DFT results

Within DFT-r2SCAN, hexagonal Sc2TeS [P63/mmc] (remark: metallic, and in good metals electrons carry most of the heat) is found to have an electronic contribution to the thermal conductivity (WF law, PBEsol, 300 K) of 26 W m⁻¹ K⁻¹, a K/G of 1.69, a longitudinal sound velocity of 5.61 km/s, a shear sound velocity of 3.22 km/s, an average sound velocity of 3.58 km/s, a T_Debye of 386 K and a glass limit of κ_lat of 0.88 W m⁻¹ K⁻¹.
Within DFT-r2SCAN, tetragonal Y3ZnAl2 [P4/mmm] (remark: metallic, and in good metals electrons carry most of the heat) is found to have a κ_el at room temperature from the Wiedemann–Franz relation of 23 W m⁻¹ K⁻¹, a K/G of 1.55, a longitudinal sound velocity of 5.17 km/s, a shear sound velocity of 3.04 km/s, an average sound velocity of 3.37 km/s, a T_Debye of 352 K and a glass limit of κ_lat of 0.77 W m⁻¹ K⁻¹.
monoclinic Ir4Si5 [P21/m] (at 300 K) was studied in DFT-r2SCAN (remark: metallic, and in good metals electrons carry most of the heat; the lattice part leaves out scattering by electrons, so may be too high), where its κ_el at room temperature from the Wiedemann–Franz relation equals 24 W m⁻¹ K⁻¹, its lattice thermal conductivity (κ_l) along [100] equals 8.9 W m⁻¹ K⁻¹, its lattice thermal conductivity along the b axis equals 7.2 W m⁻¹ K⁻¹ and its phonon thermal conductivity parallel to c equals 8.1 W m⁻¹ K⁻¹.
tetragonal BaPtGe3 [I4mm] was studied in DFT-r2SCAN (remark: metallic, and in good metals electrons carry most of the heat), where its κ_el at room temperature from the Wiedemann–Franz relation equals 35 W m⁻¹ K⁻¹, its K/G equals 1.84, its longitudinal sound velocity equals 4.14 km/s, its shear sound velocity equals 2.32 km/s, its average sound velocity equals 2.59 km/s, its T_Debye equals 276 K and its glass limit of κ_lat equals 0.63 W m⁻¹ K⁻¹.
Within DFT-r2SCAN, Heusler Co2NbAl [Fm-3m] (remark: metallic, and in good metals electrons carry most of the heat) is found to have an electronic contribution to the thermal conductivity (WF law, PBEsol, 300 K) of 23 W m⁻¹ K⁻¹, a K/G of 1.81, a longitudinal sound velocity of 6.80 km/s, a shear sound velocity of 3.83 km/s, an average sound velocity of 4.27 km/s, a T_Debye of 539 K and a glass limit of κ_lat of 1.5 W m⁻¹ K⁻¹.
Within DFT-r2SCAN, hexagonal Hf5In [P-62m] (remark: metallic, and in good metals electrons carry most of the heat) is found to have an electronic contribution to the thermal conductivity (WF law, PBEsol, 300 K) of 8.5 W m⁻¹ K⁻¹, a K/G of 1.76, a longitudinal sound velocity of 3.93 km/s, a shear sound velocity of 2.24 km/s, an average sound velocity of 2.49 km/s, a T_Debye of 264 K and a glass limit of κ_lat of 0.59 W m⁻¹ K⁻¹.
hexagonal SrHgSn [P63mc] was studied in DFT-r2SCAN (remark: metallic, and in good metals electrons carry most of the heat), where its electronic contribution to the thermal conductivity (WF law, PBEsol with SOC, 300 K) equals 10 W m⁻¹ K⁻¹, its K/G equals 1.61, its longitudinal sound velocity equals 2.96 km/s, its shear sound velocity equals 1.73 km/s, its average sound velocity equals 1.92 km/s, its T_Debye equals 185 K and its glass limit of κ_lat equals 0.38 W m⁻¹ K⁻¹.
Within DFT-r2SCAN, ZrVMo [Imma] (remark: metallic, and in good metals electrons carry most of the heat) is found to have a κ_el at room temperature from the Wiedemann–Franz relation of 19 W m⁻¹ K⁻¹, a K/G of 3.70, a longitudinal sound velocity of 5.46 km/s, a shear sound velocity of 2.43 km/s, an average sound velocity of 2.74 km/s, a T_Debye of 315 K and a glass limit of κ_lat of 0.86 W m⁻¹ K⁻¹.